* Zr6CI14 (No. 64): r²SCAN+rVV10 average volume of zirconium atoms by Bader partitioning 14.9 Å³, average volume of carbon atoms by Bader partitioning 16.9 Å³, average volume of iodine atoms by Bader partitioning 42.6 Å³
* K8I3Cl4 (No. 12): r²SCAN+rVV10 average volume of potassium atoms by Bader partitioning 24.2 Å³, average volume of iodine atoms by Bader partitioning 59.6 Å³, average volume of chlorine atoms by Bader partitioning 44.4 Å³
* Zr2TaRu (Imm2): r²SCAN average volume of zirconium atoms by Bader partitioning 15.4 Å³, average volume of tantalum atoms by Bader partitioning 21.0 Å³, average volume of ruthenium atoms by Bader partitioning 23.3 Å³
* La2Mn3CuGe4 (No. 115): r²SCAN average volume of lanthanum atoms by Bader partitioning 22.2 Å³, average volume of manganese atoms by Bader partitioning 14.5 Å³, average volume of copper atoms by Bader partitioning 15.2 Å³, average volume of germanium atoms by Bader partitioning 22.6 Å³
* Sc8PdGa2 (C2/m): r²SCAN average volume of scandium atoms by Bader partitioning 16.1 Å³, average volume of palladium atoms by Bader partitioning 37.7 Å³, average volume of gallium atoms by Bader partitioning 35.3 Å³
* Sr6RhPd (C2/m): r²SCAN+rVV10 average volume of strontium atoms by Bader partitioning 35.8 Å³, average volume of rhodium atoms by Bader partitioning 62.0 Å³, average volume of palladium atoms by Bader partitioning 56.1 Å³
* LaPtCuIn2 (P4/nmm): r²SCAN average volume of lanthanum atoms by Bader partitioning 23.5 Å³, average volume of platinum atoms by Bader partitioning 27.8 Å³, average volume of copper atoms by Bader partitioning 18.2 Å³, average volume of indium atoms by Bader partitioning 20.9 Å³
* Y4RhZn3 (P4/mmm): r²SCAN average volume of yttrium atoms by Bader partitioning 16.8 Å³, average volume of rhodium atoms by Bader partitioning 28.0 Å³, average volume of zinc atoms by Bader partitioning 26.8 Å³
* trisodium arsenide (Na3As) (No. 225): r²SCAN average volume of sodium atoms by Bader partitioning 10.7 Å³, average volume of arsenic atoms by Bader partitioning 56.6 Å³
* CaPd2B (No. 180): r²SCAN average volume of calcium atoms by Bader partitioning 12.8 Å³, average volume of palladium atoms by Bader partitioning 21.2 Å³, average volume of boron atoms by Bader partitioning 9.7 Å³
* Y3Al2Sn4 (No. 12): r²SCAN average volume of yttrium atoms by Bader partitioning 17.4 Å³, average volume of aluminum atoms by Bader partitioning 16.5 Å³, average volume of tin atoms by Bader partitioning 36.1 Å³
* Gd3Ru4Si12 (No. 64): r²SCAN average volume of gadolinium atoms by Bader partitioning 16.1 Å³, average volume of ruthenium atoms by Bader partitioning 18.8 Å³, average volume of silicon atoms by Bader partitioning 15.2 Å³
* CaMg14Zr (No. 187): r²SCAN average volume of calcium atoms by Bader partitioning 16.1 Å³, average volume of magnesium atoms by Bader partitioning 19.8 Å³, average volume of zirconium atoms by Bader partitioning 83.4 Å³
* VPd6Au5 (Immm): r²SCAN average volume of vanadium atoms by Bader partitioning 10.3 Å³, average volume of palladium atoms by Bader partitioning 15.5 Å³, average volume of gold atoms by Bader partitioning 17.5 Å³
* Ac4PdO7 (No. 12): r²SCAN average volume of palladium atoms by Bader partitioning 18.0 Å³, average volume of actinium atoms by Bader partitioning 21.4 Å³, average volume of oxygen atoms by Bader partitioning 14.4 Å³
* Y4GaPTe2 (No. 10): r²SCAN+rVV10 average volume of yttrium atoms by Bader partitioning 16.6 Å³, average volume of gallium atoms by Bader partitioning 34.6 Å³, average volume of phosphorus atoms by Bader partitioning 32.6 Å³, average volume of tellurium atoms by Bader partitioning 39.8 Å³
* Sr2CaMg2 (No. 11): r²SCAN average volume of strontium atoms by Bader partitioning 31.1 Å³, average volume of calcium atoms by Bader partitioning 23.0 Å³, average volume of magnesium atoms by Bader partitioning 56.3 Å³
* Nb2BC (No. 63): r²SCAN average volume of niobium atoms by Bader partitioning 12.3 Å³, average volume of boron atoms by Bader partitioning 10.0 Å³, average volume of carbon atoms by Bader partitioning 11.5 Å³
* FrHCl2 (No. 71): r²SCAN+rVV10 average volume of francium atoms by Bader partitioning 43.1 Å³, average volume of hydrogen atoms by Bader partitioning 2.7 Å³, average volume of chlorine atoms by Bader partitioning 36.6 Å³
* grossite monocalcium dialuminate: r²SCAN average volume of calcium atoms by Bader partitioning 12.6 Å³, average volume of aluminum atoms by Bader partitioning 3.5 Å³, average volume of oxygen atoms by Bader partitioning 17.5 Å³
* MnAu6Zn5 (P2/m): r²SCAN average volume of manganese atoms by Bader partitioning 11.0 Å³, average volume of gold atoms by Bader partitioning 20.2 Å³, average volume of zinc atoms by Bader partitioning 11.4 Å³
* Ca2MnB10 (No. 55): r²SCAN average volume of calcium atoms by Bader partitioning 12.4 Å³, average volume of manganese atoms by Bader partitioning 11.3 Å³, average volume of boron atoms by Bader partitioning 9.8 Å³
* Pt9ZnGa2 (P4/mmm): r²SCAN average volume of platinum atoms by Bader partitioning 16.5 Å³, average volume of zinc atoms by Bader partitioning 9.7 Å³, average volume of gallium atoms by Bader partitioning 10.2 Å³
* ScZr2Rh3 (No. 123): r²SCAN average volume of scandium atoms by Bader partitioning 10.4 Å³, average volume of zirconium atoms by Bader partitioning 13.4 Å³, average volume of rhodium atoms by Bader partitioning 22.3 Å³